formula & symmetry & case & method & result \\
\hline
HfSn$_2$ & Cmcm, no. 63 & (001) biaxial strain, ε = -2.25% & HSE06 & frequency of the lowest Γ-point optical mode (negative values denote imaginary frequencies) 61.89 cm-1 \\
Ga$_3$In$_2$Bi$_5$ & I-4m2, no. 119 & (100) biaxial strain, ε = +2.4% & PBEsol & frequency of the lowest Γ-point optical mode (negative values denote imaginary frequencies) 24.69 cm-1 \\
Cd$_3$Zn$_3$Se$_5$Te & P3m1, no. 156 & - & PET-MAD-S 1.6 (machine-learned potential) & frequency of the lowest Γ-point optical mode (negative values denote imaginary frequencies) 23.69 cm-1 \\
RhCo$_2$Pt$_2$Al$_5$ & P4/mmm, no. 123 & - & PBEsol & frequency of the lowest Γ-point optical mode (negative values denote imaginary frequencies) 47.65 cm-1 \\
PdGa$_2$ & Fm-3m, no. 225 & - & LDA & frequency of the lowest Γ-point optical mode (negative values denote imaginary frequencies) 168.2 cm-1 \\
Mg6TiO8 & Fm-3m & +0.75% uniaxial strain along [001] & HSE06 & frequency of the lowest Γ-point optical mode (negative values denote imaginary frequencies) 188.6 cm-1 \\
Cs$_2$Hg$_3$Hf$_2$S$_8$ & P-1, no. 2 & - & r2SCAN & frequency of the lowest Γ-point optical mode (negative values denote imaginary frequencies) 15.78 cm-1 \\
PtPbBiO$_6$ & P312, no. 149 & (0001) biaxial strain, ε = +2.4% & SevenNet-0 (machine-learned potential) & frequency of the lowest Γ-point optical mode (negative values denote imaginary frequencies) 59.28 cm-1 \\
KTlAgTaSe$_4$ & I222, no. 23 & at the lattice parameters of KTlInTaSe$_4$ & r2SCAN & frequency of the lowest Γ-point optical mode (negative values denote imaginary frequencies) -57.62 cm-1; average electronic part of the relative permittivity 5.929; zero-frequency electronic refractive index (directional average) 2.435 \\
CdZnHg2STe3 & Amm2 & -2.4% biaxial strain in the (001) plane & r2SCAN & frequency of the lowest Γ-point optical mode (negative values denote imaginary frequencies) 16.51 cm-1 \\
In$_2$Al$_3$P$_4$Sb & R3m, no. 160 & (11-20) biaxial strain, ε = +2% & PBEsol & frequency of the lowest Γ-point optical mode (negative values denote imaginary frequencies) 40.54 cm-1 \\
NiAg$_8$ & I4/mmm, no. 139 & - & PBEsol & frequency of the lowest Γ-point optical mode (negative values denote imaginary frequencies) 89.50 cm-1 \\
In$_4$GaP$_3$Sb$_2$ & R3m, no. 160 & (11-20) biaxial strain, ε = -0.8% & PBEsol & frequency of the lowest Γ-point optical mode (negative values denote imaginary frequencies) 25.87 cm-1 \\
EuCoGe$_3$ & I4mm, no. 107 & - & r2SCAN & frequency of the lowest Γ-point optical mode (negative values denote imaginary frequencies) 94.56 cm-1 \\
Cd$_6$ZnTe$_7$ & R3m, no. 160 & - & HSE06 & frequency of the lowest Γ-point optical mode (negative values denote imaginary frequencies) 17.60 cm-1 \\
BeCdHgTe$_3$ & Cm, no. 8 & - & PBEsol & frequency of the lowest Γ-point optical mode (negative values denote imaginary frequencies) 29.42 cm-1 \\
As4Se3 & Pnma & - & HSE06+D3(BJ) & frequency of the lowest Γ-point optical mode (negative values denote imaginary frequencies) 24.79 cm-1 \\
HfTi2Pt4Bi4 & I-42m & - & PBEsol & frequency of the lowest Γ-point optical mode (negative values denote imaginary frequencies) 62.42 cm-1 \\
Mg$_4$NiRh & Cmmm, no. 65 & (010) biaxial strain, ε = -2% & PBEsol & frequency of the lowest Γ-point optical mode (negative values denote imaginary frequencies) 129.2 cm-1 \\
Y$_3$Rh$_2$Ag & P4/mmm, no. 123 & - & PBEsol & frequency of the lowest Γ-point optical mode (negative values denote imaginary frequencies) 60.90 cm-1; phonon-limited in-plane resistivity ρ$_{ab}$ at 300 K 13.70 μΩ-cm; phonon resistivity ρ$_{ph}$ parallel to c at T = 300 K 16.57 μΩ-cm; electron-phonon coupling parameter 0.262; conduction-electron mean free path at 300 K 9.864 nm \\
Mg$_2$CdZn$_2$Se$_5$ & I-4m2, no. 119 & - & HSE06 & frequency of the lowest Γ-point optical mode (negative values denote imaginary frequencies) 39.88 cm-1 \\
TaPt$_2$ & Immm, no. 71 & [100]–[010] shear strain: +2.4% & HSE06 & frequency of the lowest Γ-point optical mode (negative values denote imaginary frequencies) 108.0 cm-1 \\
SnWS$_2$Te$_2$ & P3m1, no. 156 & - & r²SCAN+rVV10 & frequency of the lowest Γ-point optical mode (negative values denote imaginary frequencies) 19.15 cm-1 \\
MgCdSn$_2$As$_4$ & I-4, no. 82 & - & r2SCAN & frequency of the lowest Γ-point optical mode (negative values denote imaginary frequencies) 54.44 cm-1 \\
Cs$_3$Au$_2$Br & Immm, no. 71 & - & r2SCAN & frequency of the lowest Γ-point optical mode (negative values denote imaginary frequencies) 24.84 cm-1 \\
InAl3AsSb3 & R3m & on the lattice of InAl3PSb3 & PET-OMat-S (machine-learned potential) & frequency of the lowest Γ-point optical mode (negative values denote imaginary frequencies) 44.86 cm-1 \\
Cs$_3$RbPd$_2$Te$_4$ & C2, no. 5 & at 2 GPa & PBEsol & frequency of the lowest Γ-point optical mode (negative values denote imaginary frequencies) 34.48 cm-1 \\
Ba$_2$SeH$_2$ & I4/mmm, no. 139 & (100) biaxial strain, ε = -1% & HSE06 & frequency of the lowest Γ-point optical mode (negative values denote imaginary frequencies) 72.72 cm-1 \\
TiZr$_3$SSe$_7$ & P3m1, no. 156 & - & r²SCAN+D3(BJ) & frequency of the lowest Γ-point optical mode (negative values denote imaginary frequencies) 18.45 cm-1 \\
VMoSi2 & Pmm2 & - & PET-OMAD-S (machine-learned potential) & frequency of the lowest Γ-point optical mode (negative values denote imaginary frequencies) 155.3 cm-1 \\
zinc blende BN & - & [110]–[001] shear strain: +1.5% & r2SCAN & frequency of the lowest Γ-point optical mode (negative values denote imaginary frequencies) 1021 cm-1 \\
Rb$_2$CaCd$_2$Te$_4$ & C2/m, no. 12 & at the lattice parameters of Cs$_2$CaCd$_2$Te$_4$ & r2SCAN & frequency of the lowest Γ-point optical mode (negative values denote imaginary frequencies) 37.49 cm-1; average electronic part of the relative permittivity 5.144; zero-frequency electronic refractive index (directional average) 2.268 \\